Simulation summary

* MgB2O4 (space group R-3): r²SCAN unit cell volume (hexagonal axes) 1052 Å³, number of atoms in the cell 126